DFT results

a-Ge<sub>30</sub>Si<sub>10</sub>Sb<sub>9</sub>Se<sub>51</sub> was studied in hybrid DFT (HSE06) (remark: a learned potential made the glass), where its theoretical E<sub>g</sub> excluding tail states equals 1.903 eV. Within hybrid DFT (HSE06), a-As<sub>15</sub>Ge<sub>10</sub>Sb<sub>10</sub>Te<sub>65</sub> (remark: a learned potential made the glass) is found to have a theoretical E<sub>g</sub> excluding tail states of 1.298 eV.